Simulation summary

Calculations on NiSnF6 (space group R-3) with harmonic phonons (r²SCAN+U, with PBE+U's Born charges) yield a ⟨ω_ph⟩ (r2SCAN+U) of 294 1/cm, a highest r2SCAN+U phonon frequency of 649 1/cm, a zero-point vibrational energy (ZPVE) calculated with r2SCAN+U of 54.6 meV/atom and a r2SCAN+U harmonic constant-volume heat capacity at 298 K of 164.8 J/(mol K).

With PBEsol, harmonic, we obtain for NbZn2Ga (space group P42/mmc) a PBEsol first phonon gap edge ratio (upper/lower, 1 if gapless) of 1, a harmonic ZPVE at the GGA-PBEsol level of 31.7 meV/atom and a vibrational contribution to the entropy at T = 298 K from DFT-PBEsol of 126.8 J/(mol K).

With PBEsol, quasi-harmonic to first order, at constant pressure, with the electrons' part, if any, we obtain for ScMg4Rh6P6 (space group Im-3m) a PBEsol specific heat at constant pressure at 300 K of 393 J/(mol K).

With PET-OMAD-S (machine-learned potential), we obtain for half-Heusler NbFeBi a lowest optical phonon frequency at Γ (imaginary shown as negative) of 182.1 1/cm, an α_V/3 (300 K) of 8.848 ppm/°C, a mode-averaged Grüneisen parameter at T = 300 K of 1.927, a molar heat capacity at constant pressure and 300 K of 70.98 J/(mol K) and an entropy at 298.15 K of 97.77 J/(mol K).

Calculations on Li4ZnP2 (space group R3m) with PBEsol, quasi-harmonic to first order, at constant pressure, with the electrons' part, if any yield a PBEsol specific heat at constant pressure at 300 K of 154.0 J/(mol K).

Calculations on HfVH3 (space group P4/nmm) (element: H) with PET-OMat, harmonic (on a structure that the potential relaxed and DFT didn't) yield an upper-to-lower edge frequency ratio of the lowest phonon band gap (machine-learning potential, 1 if no gap) of 2.93, a vibrational zero-point energy calculated with a machine learning force field of 151.0 meV/atom, a vibrational contribution to the entropy at T = 298 K (ML potential) of 65.5 J/(mol K), a constant-volume heat capacity C_V at 298 K (MLIP, harmonic approximation) of 53.5 J/(mol K) and a hydrogen phonon band centre from a machine-learned interatomic potential of 1225 1/cm.

With PBEsol, harmonic, we obtain for vacancy-ordered double perovskite Cs2TeI6 (element: Cs) a PBEsol first phonon gap edge ratio (upper/lower, 1 if gapless) of 1.61, a harmonic ZPVE at the GGA-PBEsol level of 11.3 meV/atom, a vibrational contribution to the entropy at T = 298 K from DFT-PBEsol of 549.9 J/(mol K), a PBEsol harmonic phonon heat capacity C_V at 298 K of 222.3 J/(mol K) and a mean vibration frequency ⟨ω⟩ of cesium atoms with the PBEsol functional of 35 1/cm.

With PBEsol, harmonic, we obtain for SmSbTe (space group I4/mmm) a PBEsol first phonon gap edge ratio (upper/lower, 1 if gapless) of 1, a harmonic ZPVE at the GGA-PBEsol level of 19.4 meV/atom, a vibrational contribution to the entropy at T = 298 K from DFT-PBEsol of 130.5 J/(mol K) and a PBEsol harmonic phonon heat capacity C_V at 298 K of 73.2 J/(mol K).

Calculations on Na2Li7As3 (space group I4/mmm) with r²SCAN, harmonic yield an upper bound over lower bound of the lowest forbidden phonon frequency range (DFT-r2SCAN, 1 if there is none) of 1, a zero-point energy (r2SCAN) of 43.9 meV/atom and a vibrational entropy S_vib at 298 K (r2SCAN) of 324 J/(mol K).

With DFT (PBEsol), we obtain for full-Heusler NbFe2Al a lowest optical phonon frequency at Γ (imaginary shown as negative) of 235.5 1/cm, an α_V/3 (300 K) of 6.649 ppm/°C, a mode-averaged Grüneisen parameter at T = 300 K of 1.577, a molar heat capacity at constant pressure and 300 K of 88.36 J/(mol K) and an entropy at 298.15 K of 89.60 J/(mol K).

With r²SCAN, harmonic, we obtain for La2Be2O5 (space group C2/c) an upper bound over lower bound of the lowest forbidden phonon frequency range (DFT-r2SCAN, 1 if there is none) of 1, a zero-point energy (r2SCAN) of 75.8 meV/atom and a vibrational entropy S_vib at 298 K (r2SCAN) of 164.7 J/(mol K).

Calculations on delafossite CuGaO2 (space group R-3m) (at p = 15 GPa) with PET-OMAD-S (machine-learned potential) yield a lowest optical phonon frequency at Γ (imaginary shown as negative) of 111.5 1/cm, an α_V/3 (300 K) of 4.579 ppm/°C, an in-plane (⊥ c) coefficient of linear thermal expansion at 300 K of 7.670 ppm/°C, a linear thermal expansion coefficient parallel to the c axis at 300 K of -1.602 ppm/°C, a mode-averaged Grüneisen parameter at T = 300 K of 0.971 and a molar heat capacity at constant pressure and 300 K of 74.60 J/(mol K).